TaNi2 (I4/mmm)
functional: EAM (force field)
remark: doubtful: it relaxed to a cell whose proportions differ from the given one's by over 8%
unit cell volume (6 atoms): 76.39 Å³
volume per atom: 12.73 Å³

rhombohedral SrLaIr<sub>4</sub> (No. 166)
functional: r2SCAN
cell volume (hexagonal axes): 686.2 Å³
number of atoms in the cell: 36

orthorhombic ordered Cs<sub>0.5</sub>Rb<sub>0.5</sub>AuF<sub>4</sub> (No. 44)
functional: HISS+SOC
unit cell volume (24 atoms): 453.7 Å³

Bi2Sb2Se3Te3 (Cm)
functional: PBE
unit cell volume (20 atoms): 663.0 Å³

tetragonal NiAu<sub>2</sub>In (No. 123)
functional: r2SCAN+rVV10
unit-cell volume: 65.15 Å³
number of atoms in the cell: 4

tetragonal Y<sub>2</sub>VCrO<sub>6</sub> (No. 123)
functional: PET-OMat-S (machine-learned potential)
cell volume V: 115.8 Å³
number of atoms in the cell: 10

rhombohedral GaF<sub>3</sub>
functional: r2SCAN+rVV10
volume of the unit cell (hexagonal axes, Z = 6): 266.9 Å³

monoclinic ordered Hf<sub>2</sub>IrAs<sub>0.75</sub>P<sub>0.25</sub> (No. 8)
functional: PBEsol
volume of the unit cell: 577.6 Å³
number of atoms in the cell: 32

SrMg6Al6Ti2O20 (R-3)
functional: r2SCAN+U
cell volume (hexagonal axes, 105 atoms): 1030 Å³
volume per atom: 9.810 Å³

KEuGeS4 (P21)
functional: r2SCANh
cell volume V: 369.0 Å³
number of atoms in the cell: 14

tetragonal YZr<sub>2</sub>N<sub>3</sub> (No. 139)
functional: PET-OMAD-S (machine-learned potential)
unit cell volume (12 atoms): 149.7 Å³

tetragonal Rb<sub>4</sub>FeTeCl<sub>12</sub> (No. 123)
functional: r2SCAN+U+rVV10
cell volume V: 492.3 Å³
number of atoms in the cell: 18

tetragonal LaPd<sub>2</sub>O<sub>4</sub> (No. 88)
functional: r2SCAN
unit cell volume: 363.2 Å³
number of atoms in the cell: 28

K2LiBi (Cmcm)
functional: r2SCAN
conventional cell volume: 599.0 Å³
number of formula units Z: 4

Ti2Co5NiAl4 (I4/mmm)
functional: HSE06
cell volume V (24 atoms): 283.2 Å³

monoclinic ZrBiSe (No. 12)
functional: PBEsol
unit cell volume: 288.5 Å³
number of atoms in the cell: 12

monoclinic Ti<sub>2</sub>GeSi<sub>3</sub> (No. 13)
functional: SevenNet-l3i5 (machine-learned potential)
volume of the conventional unit cell: 174.9 Å³
number of formula units Z: 2
volume per atom: 14.57 Å³

InAl2P3 (P3m1)
functional: PBE
volume of the unit cell: 135.6 Å³
number of atoms in the cell: 6
volume per atom: 22.59 Å³

orthorhombic TlIn<sub>4</sub>I<sub>5</sub> (No. 71)
functional: HSE06
cell volume (Z = 2): 875.4 Å³

HgZn3Se4 (Pmn21)
functional: HSE06
unit cell volume: 393.8 Å³
number of formula units Z: 2

monoclinic Nb<sub>10</sub>Mo (No. 12)
functional: HSE06
cell volume V: 386.8 Å³
number of atoms in the cell: 22

cubic Li<sub>2</sub>AuTl (No. 216)
functional: PBE
unit-cell volume (16 atoms): 293.4 Å³
volume per atom: 18.34 Å³

orthorhombic WFeB<sub>2</sub> (No. 62)
functional: r2SCAN
cell volume (16 atoms): 146.1 Å³

fcc Ca
functional: PBEsol
conventional cell volume: 162.4 Å³
number of atoms in the cell: 4